First-principles data

| Formula | Symmetry | System | Method | Remark | Result |
|---|---|---|---|---|---|
| Rb2LiCoCl6 | P-3m1 | neutral Cl vacancy, 30-atom cell | DFT (PBEsol) | doubtful | calculated widest gap near the Fermi level 0.314 eV |
| PtSn₄Se₁₀ | P3̄m1, trigonal | neutral Pt on the Sn site (site 1 of 2), 45-atom simulation cell | HSE06 hybrid DFT | - | calculated widest gap near the Fermi level 0.572 eV; calculated gap between filled and empty levels 0.572 eV |
| InMgSiN₃ | Cc, monoclinic | Al incorporated on the Si sublattice, substituted fraction x = 1/8 | DFT-LDA | - | calculated widest gap near the Fermi level 2.045 eV; calculated gap between filled and empty levels 0.000 eV |
| ordered GaP₀.₆₂₅As₀.₃₇₅ | P1, triclinic | S incorporated on the As sublattice (site 3 of 3), substituted fraction x = 1/6 | r2SCAN+D3(BJ)-ATM | - | calculated widest gap near the Fermi level 1.566 eV; calculated gap between filled and empty levels 0.000 eV |